First-principles data

When orthorhombic Sc₂ZrNi₄Ge₄ [Immm] is calculated with DFT-r2SCAN, the formation energy is -0.76 eV per atom.
We ran DFT-HSE06 on rhombohedral LuYAsSb [R3m] and found that its formation energy is -1.51 eV per atom.
We ran DFT-r2SCAN on rhombohedral Zr₄Ir₃ [R-3m] and found that its formation energy is -0.82 eV per atom.
When monoclinic Bi₂(AsO₅)(OH) [Cm] is calculated with DFT-r2SCAN, the formation energy is -1.28 eV per atom.
We ran DFT-HSE06 on tetragonal MgTiZn [P4/nmm] and found that its formation energy is -0.08 eV per atom.
We ran DFT (LDA) on tetragonal NbGeAs [P4/nmm] (remark: doubtful: it includes the strain energy of another functional's geometry) and found that its formation energy is -0.53 eV per atom.
We ran DFT-r2SCAN on orthorhombic K₃Sb(NO₃)₃F₃ [Cmc2₁] and found that its formation energy is -1.37 eV per atom.
We ran r2SCAN+rVV10 on rhombohedral palladium dioxide (PdO₂) [R-3m] and found that its formation energy is -0.47 eV per atom.
When monoclinic MnPd₈Ga₂ [C2/m] is calculated with DFT-r2SCAN, the formation energy is -0.46 eV per atom.
When Os2Si3 [Pbcn] is calculated with DFT-HSE06, the formation energy is -0.59 eV per atom. In the lab, it shows a formation enthalpy of -49.5 kcal/mol (298 K).
We ran r2SCAN+rVV10 on rhombohedral sodium hexachlorotitanate (Na₂TiCl₆) [R-3] and found that its formation energy is -2.00 eV per atom.
When monoclinic LaAg(IO₃)₄ [Cc] is calculated with r2SCAN+rVV10, the formation energy is -0.91 eV per atom.
When orthorhombic Mg₆Ag₅Au [Cmmm] is calculated with DFT-r2SCAN, the formation energy is -0.28 eV per atom.
When tetragonal Ca₄AsS₂Cl [I4/mmm] is calculated with DFT-PBEsol, the formation energy is -1.94 eV per atom.
When ScIn2GaN4 [P3m1] is calculated with PET-MAD-S 1.6 (machine-learned potential), the formation energy is -0.65 eV per atom.
We ran DFT-r2SCAN on ottemannite tin sesquisulfide and found that its formation energy is -0.49 eV per atom. Experiment gives it a formation enthalpy of -63 kcal/mol (298 K).
When tetragonal Cd₂PbSiAs₄ [I-42m] is calculated with MS0 (remark: doubtful: it includes the strain energy of another functional's geometry), the formation energy is -0.03 eV per atom.
When monoclinic Rb₆SeI₂Cl₂ [C2/m] is calculated with r2SCAN+rVV10, the formation energy is -1.73 eV per atom.
When orthorhombic NaGe₃P₃ [Pmc2₁] is calculated with SCAN, the formation energy is -0.21 eV per atom.
We ran r2SCAN+U on monoclinic La₂MnGaO₆ [P2₁/c] and found that its formation energy is -3.02 eV per atom.
When tetragonal Sr₂Pt₃AuZn₄ [P-4m2] is calculated with DFT-r2SCAN, the formation energy is -0.70 eV per atom.
When α-manganese tetrafluoride is calculated with r2SCAN+U, the formation energy is -2.43 eV per atom. As measured, MnF4 (phase not stated) has a formation enthalpy of -1108 kJ/mol, or -2.297 eV/atom (298 K).
When trigonal Ti₃Nb₃CN₅ [P3m1] is calculated with MACE-MPA-0 (machine-learned potential), the formation energy is -1.26 eV per atom.
When Rh4Cu [I4/m] is calculated with DFT-PBEsol, the formation energy is 0.05 eV per atom.
When Ba8LaYSe10 [P4] is calculated with DFT-PBEsol, the formation energy is -2.00 eV per atom.
We ran r2SCAN+rVV10 on tetragonal Cs₂EuBr₂Cl₂ [I4/mmm] and found that its formation energy is -2.37 eV per atom.
When NbTaMo7 [Fmm2] is calculated with SevenNet-l3i5 (machine-learned potential), the formation energy is -0.11 eV per atom.
We ran DFT-r2SCAN on monoclinic Ag₃IF₂ [C2/m] and found that its formation energy is -0.86 eV per atom.
When MnTaSe3 [P21/m] is calculated with rVV10, the formation energy is -0.56 eV per atom.
When TiPdSi [Pnma] is calculated with DFT-PBEsol, the formation energy is -0.93 eV per atom.
When triclinic C₅H₁₀N₂S₅ [P-1] is calculated with r2SCAN+rVV10, the formation energy is -0.09 eV per atom.
When Ca2SiO4 [P21/c] is calculated with DFT-r2SCAN, the formation energy is -3.32 eV per atom. As measured, it has a formation enthalpy of -2306.7 kJ/mol (larnite, 298.15 K).